Calculated properties

DFT (LDA) run on ZrPd2Co intermetallic [No. 123] finished: formation enthalpy = -0.6 eV/atom
r2SCAN+rVV10 run on SrInBi [Pnma] finished: principal component of the electric field gradient at the strontium site = 3.98 ×10²¹ V/m², EFG asymmetry (Sr) = 0.28, modulus of the strontium nuclear quadrupole coupling e²Qq/h = 29.3 MHz, highest-frequency Sr NQR line = 4.86 MHz, principal component of the electric field gradient at the indium site = 10.8 ×10²¹ V/m², EFG asymmetry (In) = 0.75
r2SCAN with HSE06 band edges run on Y3ScO6 [Ia-3], Zr on Y's site finished: unpaired electron count at charge +1 = 0.00, unpaired electron count at charge 0 = 1, unpaired electron count at charge -1 = 0.00
r2SCAN+rVV10 run on cadmium indium chloride CdIn2Cl4 [No. 55] finished: electron density-of-states effective mass = 0.86 mₑ, effective density of states in the conduction band at 300 K = 2e+19 cm^-3, CB1–CB2 separation = 0.04 eV, hole mass = 0.42 mₑ, density of states effective mass of holes = 0.42 mₑ, effective density of states in the valence band at 300 K = 6.8e+18 cm^-3
r2SCANh run on ilmenite-type NaBiO3 finished: formation enthalpy = -1.2 eV/atom
r2SCAN with HSE06 band edges run on Cd2OSe [I-42d], O vacancy, in the growth that favours it most (remark: further charges may be stable) finished: ΔEf(q = +2) with the Fermi energy at the VBM = -1.08 eV, ΔEf(q = 0) with the Fermi energy at the VBM = 0.43 eV
r2SCAN + spin-orbit coupling run on ThB2O5 [C2/c], electrons (remark: The electrons are so heavy that they may hop rather than move in bands, which the calculation assumes) finished: maximum PF/τ at 300 K = 4.5 ×10¹⁰ W/(m K² s), maximum PF/τ at 600 K = 4.1 ×10¹⁰ W/(m K² s), maximum PF/τ at 900 K = 3.6 ×10¹⁰ W/(m K² s)
BEEF-vdW run on HfSe5 [Cmcm], sheet, 2 layers (remark: doubtful) finished: cleavage energy Ecl = 0.2 J/m^2
rVV10 run on ordered PtS0.75Se1.25 [No. 8], 2D slab, 1-layer-thick film finished: cleavage energy Ecl = 0.5 J/m^2
DFT-r2SCAN run on koutekite (Cu5As2) finished: mean Cu Bader volume = 11.7 Å^3, mean As Bader volume = 17.8 Å^3
DFT-r2SCAN run on HfPd5Cu2 [I4/mmm] finished: color coordinate L* = 82, CIELAB red-green coordinate a* = -3, CIE 1976 b* coordinate = 0.00, chroma C* = 3
r2SCAN+rVV10 run on C13H14BrNO [No. 2] finished: me* at 10° from [11−1] = 2.9 mₑ, me* at 32° from [1−11] = 10 mₑ, me* at 28° from [011] = 22 mₑ
r2SCAN+rVV10 shifted to the HSE06 gap run on C15H15N3O5S [No. 2] finished: RI at 589 nm (vibration direction 53° from a) = 1.66, refractive index at 589 nm in a direction 28° from the b axis = 1.76, refractive index at 589 nm at 34° to the c axis = 1.97
r2SCAN + spin-orbit coupling run on calcium iron nitride Ca3FeN3 [No. 176] finished: orbital moment of Ca for c-axis magnetisation = -0.002 μ_B, orbital moment of Fe for c-axis magnetisation = -0.019 μ_B, mL(Ca) with spins along the a direction = 0.000 μ_B, mL(N) with spins along the a direction = 0.001 μ_B
DFT-r2SCAN run on Sc5VN6 [C2/m] finished: DOS(EF) = 0.19 per eV per atom
DFT-r2SCAN run on potassium yttrium sulfide KYS2 [No. 164] finished: formation enthalpy = -2.2 eV/atom
DFT-r2SCAN run on Hf3CSb [No. 63] finished: calculated density = 12.36 g cm⁻³, formation energy with respect to competing phases = -30 meV/atom, atomization energy per atom = 6.64 eV/atom, density of states at the Fermi level = 0.40 per eV per atom
r2SCAN+rVV10 run on magnesium plutonium iodide MgPuI6 [No. 162] finished: mean atomic volume = 41 Å^3/atom
DFT-r2SCAN run on lead tantalum sulfide PbTaS2 [No. 194], (10-10) surface, half a layer of Pb2S4 termination above Ta finished: specific surface energy = 1.0 J/m^2
DFT-HSE06 run on Ag2SnSTe2 [Cmc21], (100) surface, 13.2 Å film finished: surface ionization potential (IP) = 5.4 eV
HSE06 + spin-orbit coupling run on C4H5LiO2 [No. 15], p-type transport finished: S (900 K, doping 1e+18 cm⁻³) = 722 μV/K, S (900 K, doping 1e+19 cm⁻³) = 524 μV/K, S (900 K, doping 1e+20 cm⁻³) = 326 μV/K
r2SCAN with HSE06 band edges run on largely disordered Mo3La/a-HfSiO4 interface, with 2 interfacial O atoms per nm² (remark: a learned potential made the glass; doubtful) finished: Schottky barrier to the valence band = 4.861 eV
DFT-r2SCAN run on cesium rubidium potassium fluoride CsRb2K3F6 [No. 12] finished: average net Bader charge per Cs atom = 0.88 e, average net Bader charge per Rb atom = 0.88 e, average net Bader charge per K atom = 0.88 e, average net Bader charge per F atom = -0.88 e
MACE-MPA-0 (machine-learned potential) run on Ti5Co6Cu [Immm] (remark: without LO-TO splitting) finished: top zone-centre optical mode = 304 cm^-1
DFT-r2SCAN run on Sc2CoSn2 intermetallic [No. 141] finished: DOS(EF) = 0.31 per eV per atom
DFT-r2SCAN run on Sr4Ca3Pt2 intermetallic [No. 12] finished: mean Sr Bader volume = 33.5 Å^3, mean Ca Bader volume = 33.2 Å^3, mean Pt Bader volume = 51.3 Å^3
DFT-r2SCAN run on NiAu2Zn5 intermetallic [No. 139] finished: bulk elastic modulus = 130 GPa
DFT-r2SCAN run on dysprosium zinc germanide Dy4Zn5Ge6 [No. 36] finished: DOS(EF) = 0.076 per eV per atom
r2SCAN+rVV10 run on zinc indium aluminum telluride ZnInAlTe4 [No. 82] finished: elastic stiffness C16 = 0.4 GPa
DFT-r2SCAN run on lithium zinc germanide Li2ZnGe [No. 194] finished: principal component of the electric field gradient at the lithium site = -0.02 ×10²¹ V/m², principal component of the electric field gradient at the zinc site = 10.3 ×10²¹ V/m², EFG asymmetry (Zn) = 0.00, modulus of the zinc nuclear quadrupole coupling e²Qq/h = 30.5 MHz, highest-frequency Zn NQR line = 9.14 MHz, principal component of the electric field gradient at the germanium site = -0.53 ×10²¹ V/m²
DFT-r2SCAN run on Pd5Zn4In intermetallic [No. 123] (remark: elastically unstable) finished: elastic stiffness C11 = 158 GPa, elastic stiffness C12 = 166 GPa, elastic stiffness C13 = 136 GPa, elastic stiffness C33 = 195 GPa, elastic stiffness C44 = 74.5 GPa, elastic stiffness C66 = 75.0 GPa
DFT-r2SCAN run on Ni2SnAs [Pmmn] finished: Ni 3d PDOS at EF (states/eV/Ni atom) = 0.75, Sn 5s PDOS at EF (states/eV/Sn atom) = 0.063, Sn 5p PDOS at EF (states/eV/Sn atom) = 0.33, As 4s PDOS at EF (states/eV/As atom) = 0.062, As 4p PDOS at EF (states/eV/As atom) = 0.43